Calculated properties

Formula & Space group & Functional & Remark & Result \\
\hline
Ni$_8$Sc$_3$Ca & R3m & DFT (r2SCAN) & - & magnetic moment per formula unit 0.00 μB \\
ZnCuFeMo & P4mm & DFT (PBEsol) & another spin order may be lower & total spin moment 2.38 μB/formula unit \\
GeP3 & R-3m & r²SCAN+D4 & - & total spin moment 0.00 μB per formula unit \\
Al$_2$Ti$_5$C$_3$ & R-3m & DFT (r2SCAN) & - & magnetic moment 0.00 μB/formula unit \\
defect chalcopyrite Al$_2$CdTe$_4$ & I-4 & r²SCAN+rVV10 & - & total spin moment per formula unit 0.00 μB \\
Ir$_5$La & P6/mmm & DFT (PBEsol) & - & net magnetic moment 0.00 μB per formula unit \\
Os$_4$ThSb$_{12}$ & Im-3 & r²SCAN+rVV10 & - & net moment per formula unit 0.00 μB \\
arsenolite (arsenic trioxide) & - & r²SCAN+rVV10 & - & net magnetic moment 0.00 μB per formula unit \\
InV$_3$N$_4$ & Pm-3m & DFT (r2SCAN) & not the ground state & magnetic moment 5.27 μB/formula unit \\
Th$_3$SiS$_8$ & I-42m & r²SCAN+rVV10 & - & net moment 0.00 μB per formula unit \\
Zn$_2$HgMgO$_4$ & I-42m & DFT (r2SCAN) & - & magnetic moment 0.00 μB per formula unit \\
GaIrMnTa & F-43m & DFT (r2SCAN) & - & total magnetic moment per formula unit 0.00 μB \\
CrB-type AlHf & Cmcm & DFT (r2SCAN) & - & magnetic moment 0.00 μB per formula unit \\
CrSrSb & P4/nmm & r²SCAN+rVV10 & - & total spin moment 0.00 μB per formula unit \\
Ru$_{19}$La$_5$Sb$_{12}$ & P-62m & DFT (r2SCAN) & - & magnetic moment per formula unit 0.00 μB \\
Au$_2$NiY$_8$ & C2/m & DFT (r2SCAN) & - & total spin moment 0.00 μB per formula unit \\
gadolinium tantalate & P2/c & r²SCAN+rVV10 & - & magnetic moment 0.00 μB/formula unit \\
InMg$_3$ & P6$_3$/mmc & r²SCAN+rVV10 & - & magnetic moment 0.00 μB per formula unit \\
MnEuSbF & P4/nmm & r²SCAN+rVV10 & - & magnetic moment per formula unit 0.00 μB \\
RuGd$_3$O$_7$ & Cmc2$_1$ & hybrid DFT (HSE06) & - & magnetic moment per formula unit 0.00 μB \\
FeCa$_2$O$_3$ & P-3m1 & r²SCAN+U & the magnetic order is undecided & magnetic moment per formula unit 4.00 μB \\
Bi4Se2S & R-3m & r²SCAN+rVV10 & - & net moment per formula unit 0.00 μB \\
AuCuDy$_2$ & Fm-3m & PBEsol+SOC & another spin order may be lower & total spin moment 9.24 μB per formula unit \\
Co6OF11 & Amm2 & DFT (r2SCAN) & - & magnetic moment 0.99 μB per formula unit \\